First-principles data

orthorhombic Ba1 Cr1 N5 Pa2 in Immm, no. 71 | DFT-r2SCAN | shear modulus: 102 GPa | Young's modulus: 258 GPa
NbAu2 in P6/mmm | DFT-r2SCAN | shear modulus: 70 GPa | Young's modulus: 187 GPa
monoclinic Cs1 O4 Sc1 Sn1 in C2/m, no. 12 | DFT-r2SCAN | shear modulus: 30 GPa | Young's modulus: 78 GPa
rhombohedral B6 Co9 Pr2 in R-3m, no. 166 | DFT-PBE | shear modulus: 98 GPa | Young's modulus: 251 GPa